We ran PBEsol+SOC on monoclinic tin vanadium platinum selenide SnVPt<sub>2</sub>Se<sub>8</sub> in No. 10 and found that its net magnetization is 0.1 μB per atom. We ran r²SCAN on Na2CaLuF8 in I-4m2 and found that its μ<sub>0M</sub> is 0.075 T and its spin polarization P at the Fermi energy is -96 %. We ran r²SCAN on β-LiAl in Fd-3m and found that its bulk modulus K is 50 GPa. When B20 rhodium monogermanide is calculated with HSE06 + SOC, the ratio of electrical conductivity to relaxation time at room temperature without doping is 55 ×10¹⁸ per Ω m s, the ratio of electrical conductivity to relaxation time at 600 K without doping is 59 ×10¹⁸ per Ω m s and the ratio of electrical conductivity to relaxation time at 900 K without doping is 66 ×10¹⁸ per Ω m s. When VP2O7 in P-1 is calculated with HSE06, the calculated E<sub>g</sub>^dir is 2.76 eV. When rhombohedral magnesium hafnium tin oxide Mg<sub>2</sub>HfSnO<sub>6</sub> in No. 146 is calculated with r²SCAN (remark: signs depend on the cell's orientation), the electro-optic tensor element r<sub>33</sub> is 3.14 pm/V, the electro-optic tensor element r<sub>13</sub> is -1.90 pm/V, the electro-optic tensor element r<sub>22</sub> is -1.04 pm/V, the electro-optic tensor element r<sub>11</sub> is 0.39 pm/V, the electro-optic tensor element r<sub>41</sub> is 0.28 pm/V and the electro-optic tensor element r<sub>51</sub> is 0.01 pm/V. When monoclinic C<sub>4</sub>H<sub>6</sub>O<sub>4</sub>Zn in No. 14 is calculated with r2SCAN+rVV10, the calculated E<sub>g</sub>^dir is 5.52 eV. We ran r²SCAN on monoclinic calcium pyroniobate in No. 4 and found that its mass per unit volume is 4.49 g/cm^3, its energy relative to competing phases is -20 meV per atom and its energy of cohesion is 6.56 eV atom⁻¹. Experiment gives it a density of 4.39 g/cm³. We ran HSE06 on trigonal BaCa<sub>2</sub>MgO<sub>8</sub>Si<sub>2</sub> in No. 147 and found that its calculated E<sub>g</sub>^dir is 7.05 eV and its calculated energy gap including spin-orbit interaction is 6.93 eV. When monoclinic tantalum molybdenum oxide TaMo<sub>2</sub>O<sub>8</sub> in No. 8 is calculated with r2SCAN+U and HSE06, the maximum e<sub>31</sub>,f of a clamped film is 0.68 C/m² and the maximum energy harvesting figure of merit is 4.8 GPa. When monoclinic copper scandium sulfide CuScS<sub>2</sub> in No. 10 is calculated with r²SCAN, the m*<sub>DOS</sub> (electrons) is 0.53 m_0, the effective density of states in the conduction band at room temperature is 9.8e+18 cm^-3, the energy separation to the next conduction band is 0.44 eV, the hole mass is 0.83 m_0, the density-of-states mass m<sub>d</sub>* for holes is 1.2 m_0 and the effective density of states in the valence band at room temperature is 3.2e+19 cm^-3. We ran HSE06 on orthorhombic intermetallic Co<sub>2</sub>Pt in No. 63 (-3.6% uniaxial strain parallel to [100]) and found that its DOS near E<sub>F</sub> (about ±0.2 eV) is 0.318 states/eV per atom, its spin polarization near the Fermi level is -21.38 % and its maximum local spin moment is 2.220 μ_B. We ran r²SCAN on tetragonal lithium tantalum niobium oxide Li<sub>2</sub>TaNbO<sub>6</sub> in No. 99 (remark: signs depend on the cell's orientation) and found that its electronic term of the EO tensor element r<sub>51</sub> is 1.90 pm/V, its electronic term of the EO tensor element r<sub>33</sub> is 2.15 pm/V and its electronic term of the EO tensor element r<sub>13</sub> is 1.72 pm/V. We ran r²SCAN on rhombohedral titanium silver boride TiAgB in No. 160 and found that its NN B–B separation is 1.74 Å, its distance between the nearest titanium and boron atoms is 2.33 Å and its distance between the nearest titanium and silver atoms is 2.88 Å. When Cl on O's site in tetragonal scheelite BiVO4 in I41/a is calculated with r2SCAN with HSE06 band edges (remark: further charges may be stable), the photoluminescence linewidth at room temperature for recombination of a valence-band hole with the defect in charge state 0 is 0.60 eV. We ran r²SCAN on Hg4SeTe3 in P-4m2 (remark: doubtful: two programs disagree under PBEsol) and found that its unit-cell parameter c is 12.90 Å.